DFT results

crystal & symmetry & theory & remark & magnetic moment [μB/formula unit] \\
\hline
MgSiO3 & P-1 & r2SCAN & - & 0.00 \\
Ca₂Fe₇Ge₅ & I4/mmm & PBEsol & - & 4.77 \\
PbBiNiVO₆ & R3 & r²SCAN+U & - & 0.00 \\
Hf₃VO₈ & Pmmm & r2SCAN & another spin order may be lower & 1.00 \\
CaMnF6 & R-3 & r²SCAN+U & the magnetic order is undecided & 3.00 \\
HfTiMn2Cu8Ga4 & I4/mmm & r2SCAN & another spin order may be lower & 8.52 \\
EuTl₂ & P6₃/mmc & PBEsol & other calculations of this phase find no net moment & 7.02 \\
Sn₉As₆OSe₂ & Cm & r2SCAN & - & 0.00 \\
MnPd₂Sb & Pm3̄m & TPSS & another spin order may be lower & 4.35 \\
LuNiF₆ & R3̄ & HSE06 & another spin order may be lower & 1.00 \\
SrBaRu₂O₆ & Fm3̄m & PBEsol & doubtful; another spin order may be lower & 3.19 \\
ZrTi₂C & Cm & r2SCAN & - & 0.00 \\
ScFe6Ga6 & Immm & PBE & - & 10.78 \\
KTiPBr & R3m & PBE & another spin order may be lower & 1.0 \\
Tl₈B₂Se₆BrCl & P1 & r2SCAN & - & 0.00 \\
Bi2Mn2O3S2 & I4/mmm & r²SCAN+rVV10 & - & 0.00 \\
TiSiP & P4/nmm & r2SCAN & - & 0.00 \\
Ca2AlWO6 & P21/c & r²SCAN+U & - & 1.0 \\
1T-CrTe2 & P-3m1 & LDA & - & 2.38 \\
Li₅Cr₂V₃O₁₀ & P1̄ & r²SCAN+U & - & 0.00 \\
MgHg₁₅Be₁₆Te₃₂ & I4̄ & HSEsol & - & 0.00 \\
CeRh₃ & Pm3̄m & B3LYP & - & 0.2 \\
Pd₇Ni & Fm3̄m & TM & doubtful: the run may have ended in a false, metastable or unconverged electronic or spin state & 0.01 \\
LuMoO₃ & P6₃22 & r2SCAN & - & 0.00 \\